At the r2SCAN+rVV10 level, triclinic C$_{10}$H$_6$F$_4$I$_2$N$_2$S in P-1 shows a m$_e$* of 4.20 m_0.
At the r2SCAN+rVV10 level, monoclinic C$_{10}$H$_{12}$IN$_5$O$_3$ in P2$_1$ shows a m$_e$* of 19.00 m_0.
At the MS2 level, orthorhombic gallium antimonate in Pnc2 (remark: doubtful) shows a m$_e$* of 0.21 m_0.
According to r2SCAN+U, orthorhombic CrBiO$_4$ in Cmmm has a m$_e$* of 0.56 m_0.
At the r²SCAN level, half-Heusler PtGdSb shows a m$_e$* of 0.06 m_0.
According to r²SCAN, cubic rubidium trifluorocadmate in Pm-3m has a m$_e$* of 0.45 m_0.
According to r2SCAN+D3(BJ), triclinic C$_6$H$_{16}$O$_4$P$_2$ in P-1 has a m$_e$* of 1.08 m_0.
At the r²SCAN level, rhombohedral ordered NaBr$_{0.2}$Cl$_{0.8}$ in R-3m shows a m$_e$* of 0.40 m_0.
At the r²SCAN level, Zn3BeS4 in R3m shows a m$_e$* of 0.24 m_0.
According to GGA-PBEsol, monoclinic VCsBr$_6$ in C2/m (remark: doubtful: the gap is so narrow that the bands may be inverted) has a m$_e$* of 1.55 m_0.
According to r²SCAN, rhombohedral V$_3$Zr$_2$NaO$_{12}$ in R-3c has a m$_e$* of 2.90 m_0.
At the r2SCAN+rVV10 level, tetragonal CrLiKO$_4$ in I-4 ((001) plane strained biaxially by -1%) shows a m$_e$* of 4.45 m_0.
According to r²SCAN, triclinic Ti$_3$AlCa$_4$Si$_4$O$_{19}$F in P-1 has a m$_e$* of 2.20 m_0.
At the AK13 level, rhombohedral ScY$_3$O$_6$ in R3 (+0.8% uniaxial deformation along [0001]) (remark: doubtful) shows a m$_e$* of 2.16 m_0.
At the r²SCAN level, monoclinic Hf$_3$PbO$_8$ in P2 shows a m$_e$* of 1.40 m_0.
According to r2SCAN+rVV10, monoclinic Mg$_3$Tl$_2$Br$_8$ in C2/m has a m$_e$* of 1.40 m_0.
According to r2SCAN+U, monoclinic Cr$_8$FeMn$_3$O$_{16}$ in Cm has a m$_e$* of 1.10 m_0.
At the r2SCAN+U level, monoclinic WLiO$_3$ in C2/m shows a m$_e$* of 5.50 m_0.
At the r2SCAN+rVV10 level, triclinic C$_{22}$H$_{24}$CdCl$_2$N$_8$O$_2$S$_2$ in P-1 shows a m$_e$* of 7.10 m_0.
At the r²SCAN level, trigonal Fr$_3$LaP$_2$O$_8$ in P-3m1 shows a m$_e$* of 0.44 m_0.
According to GGA-PBEsol, Ir4As4Te3Se in R3 (remark: doubtful) has a m$_e$* of 0.69 m_0.
At the rVV10 level, TiAs2O6ClF in P3 (remark: doubtful: it relaxed to a cell whose proportions differ from the given one's by over 8%) shows a m$_e$* of 1.96 m_0.
According to r2SCAN+U, rhombohedral KCrC$_2$O$_6$ in R-3 has a m$_e$* of 4.20 m_0.
According to r2SCAN+rVV10, La4N2Te2Se in C2/m has a m$_e$* of 0.85 m_0.